Computed values

intermetallic FrInPb in P4/nmm, tetragonal / DFT-r2SCAN / ωp 3.04 eV / rms Fermi velocity ⟨v_F²⟩^(1/2) 6.88 ×10⁵ m/s / product of resistivity and mean free path 40.7 ×10⁻¹⁶ Ω m² / lowest Drude plasma frequency 0.85 eV / max. plasma freq. 3.67 eV / ρλ product along the best axis 28.3 ×10⁻¹⁶ Ω m²
calcium iron silicide Ca2FeSi2 in C2/m, monoclinic / DFT-r2SCAN / ωp 0.90 eV / rms Fermi velocity ⟨v_F²⟩^(1/2) 1.69 ×10⁵ m/s / product of resistivity and mean free path 108 ×10⁻¹⁶ Ω m² / lowest Drude plasma frequency 0.76 eV / max. plasma freq. 1.01 eV / ρλ product along the best axis 85.3 ×10⁻¹⁶ Ω m²
intermetallic Gd3Pt5 in P-62m, hexagonal / DFT-r2SCAN / ωp 2.89 eV / rms Fermi velocity ⟨v_F²⟩^(1/2) 4.40 ×10⁵ m/s / product of resistivity and mean free path 28.0 ×10⁻¹⁶ Ω m² / lowest Drude plasma frequency 2.53 eV / max. plasma freq. 3.50 eV / ρλ product along the best axis 21.2 ×10⁻¹⁶ Ω m²
intermetallic V2Rh6Ir in C2/m, monoclinic / DFT-r2SCAN / ωp 3.87 eV / rms Fermi velocity ⟨v_F²⟩^(1/2) 2.81 ×10⁵ m/s / product of resistivity and mean free path 10.3 ×10⁻¹⁶ Ω m² / lowest Drude plasma frequency 3.59 eV / max. plasma freq. 4.11 eV / ρλ product along the best axis 9.33 ×10⁻¹⁶ Ω m²
HfZr2Ru5B2 in P4/mbm / DFT-r2SCAN / ωp 3.38 eV / rms Fermi velocity ⟨v_F²⟩^(1/2) 3.38 ×10⁵ m/s / product of resistivity and mean free path 16.1 ×10⁻¹⁶ Ω m² / lowest Drude plasma frequency 3.33 eV / max. plasma freq. 3.48 eV / ρλ product along the best axis 14.1 ×10⁻¹⁶ Ω m²
strontium magnesium indium germanide Sr2Mg4InGe3 in P-4m2, tetragonal / DFT-r2SCAN / ωp 3.83 eV / rms Fermi velocity ⟨v_F²⟩^(1/2) 7.53 ×10⁵ m/s / product of resistivity and mean free path 30.6 ×10⁻¹⁶ Ω m² / lowest Drude plasma frequency 0.74 eV / max. plasma freq. 4.66 eV / ρλ product along the best axis 21.0 ×10⁻¹⁶ Ω m²
sodium silver bromide NaAg5Br8 in I-4, tetragonal / r2SCAN+rVV10 / ωp 1.68 eV / rms Fermi velocity ⟨v_F²⟩^(1/2) 1.94 ×10⁵ m/s / product of resistivity and mean free path 36.3 ×10⁻¹⁶ Ω m² / lowest Drude plasma frequency 1.18 eV / max. plasma freq. 1.88 eV / ρλ product along the best axis 28.5 ×10⁻¹⁶ Ω m²
PtAl6Si2 in P-62m / DFT-r2SCAN / ωp 5.51 eV / rms Fermi velocity ⟨v_F²⟩^(1/2) 9.06 ×10⁵ m/s / product of resistivity and mean free path 16.1 ×10⁻¹⁶ Ω m² / lowest Drude plasma frequency 4.39 eV / max. plasma freq. 7.26 eV / ρλ product along the best axis 9.95 ×10⁻¹⁶ Ω m²